DFT results

Within r2SCAN + spin-orbit coupling, HgZnTe2 (Cm) (remark: The undoped crystal's own electrons and holes change the coefficient by 10 μV/K or more up to 10¹⁸ per cm³ at 600 K and up to 10¹⁹ at 900 K, and the second set's often at heavier doping and lower temperature too. Those values, of which some even have their sign reversed, hang on the gap, and on giving electrons and holes the same relaxation time. r2SCAN usually makes a gap too narrow. HSE06 gives these bands a gap of 0.72 eV) is found to have an intrinsic thermopower along the most conductive direction at room temperature of -337 uV/K, an intrinsic thermopower along the most conductive direction at 600 K of -190 uV/K, an intrinsic thermopower along the most conductive direction at 900 K of -130 uV/K, a zero-doping Seebeck coefficient at room temperature in the second most conductive principal direction of -486 uV/K, a zero-doping Seebeck coefficient at 600 K in the second most conductive principal direction of -241 uV/K and a zero-doping Seebeck coefficient at 900 K in the second most conductive principal direction of -162 uV/K.
C4H16Cl4FeN2 (P21/c) (at 1.5 GPa) was studied in LDA+U, where its highest spin moment of any atom equals 3.604 μ_B.
Within r2SCAN with HSE06 band edges, F_O in Na2HgO2 (I4/mmm) is found to have a no. of unpaired e⁻ (charge +1) of 0.00, a no. of unpaired e⁻ (charge 0) of 1 and a no. of unpaired e⁻ (charge -1) of 0.00.
Within r2SCAN, Mg2Ir5PtB2 (P4/mbm) is found to have a DOS at EF of 0.54 per eV per atom.
HgGaF6 (P-1) was studied in r2SCAN, where its energy above the convex hull equals 68 meV per atom, its cohesive energy equals 3.09 eV/atom, its theoretical density equals 6.02 g/cc and its heat of formation with spin-orbit effects included equals -2.024 eV/atom.
CaCrO2 (P4/mmm) (with the lattice vectors of CaCuO2) was studied in LDA, where its DOS within ~0.2 eV of EF equals 0.690 states/eV per atom, its avg. Fermi velocity vF equals 2.702 10⁵ m/s, its DOS spin polarization near EF equals 55.91 % and its highest spin moment of any atom equals 1.683 μ_B.
Gd6MnSi2S14 (P3) was studied in r2SCAN shifted to the HSE06 gap, where its theoretical onset energy in excess of the band gap Eg equals 0.09 eV, its direct optical absorption onset E_onset at 10 μm⁻¹ equals 2.93 eV, its direct-transition absorption coefficient α(589 nm) equals 0.00 per μm and its η_max of an ideal 0.5 μm thick solar cell (direct transitions only) equals 9.0 %.
Within HSE06, Hf2Ta2C3 (C2/m) (remark: doubtful: it includes the strain energy of another functional's geometry) is found to have a ΔEf of -0.91 eV/atom.
CoRh2Pt6 (Fmmm) was studied in r2SCAN + spin-orbit coupling, where its MAE per unit volume equals 1.22 MJ/m³, its magnetocrystalline energy equals 1.0 meV per magnetic atom, its magnetic anisotropy field HK equals 6.5 T, its magnetic hardness parameter √(K/(μ₀M_s²)) equals 2.64, its upper bound on (BH)_max equals 44 kJ/m³ and its spin-only saturation magnetization μ₀M_s equals 0.47 T.
Ir2PtNi (Pmmm) was studied in SG4, where its DOS within ~0.2 eV of EF equals 1.271 states/eV per atom, its avg. Fermi velocity vF equals 3.023 10⁵ m/s, its shear modulus (VRH average) equals 144.6 GPa, its Hill Young's modulus EH equals 378.1 GPa, its Poisson's ratio (Hill) equals 0.307 and its polycrystalline P-wave velocity equals 5.140 km/s.
Ba8Rh2O (C2/m) was studied in r2SCAN+rVV10, where its single-crystal elastic constant C46 equals -2.4 GPa.
Within r2SCAN+U+rVV10, LiTl3Mn2Cl8 (P-3m1) is found to have an energy above the convex hull of 79 meV per atom, a theoretical density of 4.43 g/cc and a heat of formation with spin-orbit effects included of -1.398 eV/atom.
Mg2Hg3STe4 (R3m) was studied in MACE-MPA-0 (machine-learned potential), where its V/N equals 34.1 Å³ per atom.
Sc4Mg3Bi (C2/m) was studied in r2SCAN, where its single-crystal elastic constant C46 equals 10.2 GPa.
Within r2SCAN, MnRh4Zn2Sn (P4/mmm) is found to have a plasma frequency ωp of 3.83 eV, a root mean square (RMS) electron velocity on the Fermi surface of 4.28 ×10⁵ m/s, a ρλ of 15.6 ×10⁻¹⁶ Ω m², a ħω_p,min of 3.77 eV, an ωp,max of 3.87 eV and a resistivity × MFP along the best axis of 15.6 ×10⁻¹⁶ Ω m².
Within HSE06 + spin-orbit coupling, palladium phosphide sulfide (Pbcn) is found to have an undoped electrical conductivity over relaxation time along the a axis at 900 K of 0.00020 ×10¹⁸ per Ω m s, an intrinsic b-axis conductivity per unit relaxation time (σb/τ) at T = 900 K of 0.00033 ×10¹⁸ per Ω m s and a c-axis electrical conductivity per relaxation time σ/τ of the undoped material at 900 K of 0.00049 ×10¹⁸ per Ω m s.